Simulation summary

Zr2Co2Ni in Immm | r²SCAN | total spin moment per formula unit 0.00 μB
Ba2Zr6N9 in P-1 | r²SCAN | total spin moment per formula unit 0.00 μB
Co3Cu5 in P4/mmm | r²SCAN | total spin moment per formula unit 5.37 μB
CsCl-type MgRh in Pm-3m | r²SCAN | total spin moment per formula unit 0.00 μB
tetragonal Ba2YCu3O6 | r2SCAN+U | total spin moment per formula unit 0.00 μB
manganese metastannate (MnSnO3) in R3c | GGA-PBEsol (remark: not the ground state) | total spin moment per formula unit 4.95 μB
L12 FePd3 in Pm-3m | vdW-DF3-opt2 | total spin moment per formula unit 4.3 μB
LuAlF6 in I4/m | r²SCAN | total spin moment per formula unit 0.00 μB
C14 Laves phase NbFe2 in P63/mmc | PBE0 | total spin moment per formula unit 4.78 μB
Li3CuF6 in R-3 | r²SCAN (remark: the magnetic order is undecided) | total spin moment per formula unit 0.00 μB
Ta2BS2 in R-3m | r2SCAN+rVV10 | total spin moment per formula unit 0.00 μB
potassium heptafluoroprotactinate(V) (K2PaF7) in C2/c | r²SCAN | total spin moment per formula unit 0.00 μB
scheelite lithium lutetium fluoride | r2SCAN0 | total spin moment per formula unit 0.00 μB
LiCo(CO3)2 in R-3 | r2SCAN+U | total spin moment per formula unit 0.00 μB
Pt4AsS7 in P2/m | r²SCAN | total spin moment per formula unit 0.00 μB
Co2B in I4/mcm | r²SCAN | total spin moment per formula unit 2.65 μB
ScHf2Si2 in P4/mbm | r²SCAN | total spin moment per formula unit 0.70 μB
Sr2B6O11 in P1 | GGA-PBE | total spin moment per formula unit 0.00 μB
MgMn3Ge2O8 in C2/m | r²SCAN | total spin moment per formula unit 0.00 μB
Sn2O in R-3m | r²SCAN | total spin moment per formula unit 0.00 μB
Co4Pd in R-3m | HSE | total spin moment per formula unit 7.96 μB
WGe2 in P6222 | r²SCAN | total spin moment per formula unit 0.00 μB
HgIn15O24 in P2/c | r²SCAN (remark: the magnetic order is undecided) | total spin moment per formula unit 1.00 μB
MnPtNiGa in F-43m | GGA-PBEsol | total spin moment per formula unit 4.15 μB
diiron arsenide (Fe2As) in Amm2 | r²SCAN | total spin moment per formula unit 0.00 μB
LaAlSiS5 in P21/c | r2SCAN+rVV10 | total spin moment per formula unit 0.00 μB
Ba3Y2O5F2 in I4/mmm | r²SCAN | total spin moment per formula unit 0.00 μB
Nd2Fe2O3Se2 in I4/mmm | HSE (remark: other calculations of this phase find no net moment) | total spin moment per formula unit 14.00 μB
CaMg2F6 in P-31m | r²SCAN | total spin moment per formula unit 0.00 μB
FeF2 in C2/m | r2SCAN+U+rVV10 | total spin moment per formula unit 1.33 μB
ZrSnO3 in R-3 | r²SCAN | total spin moment per formula unit 0.00 μB
ScHfTi in Cmcm | r²SCAN | total spin moment per formula unit 0.00 μB